1. monoclinic Y$_{11}$ScPd$_{2}$Ni$_{2}$ [Pm, no. 6], widely separated impurity pair: HSE06 calculated E$_{LUMO}$ − E$_{HOMO}$ 0.000 eV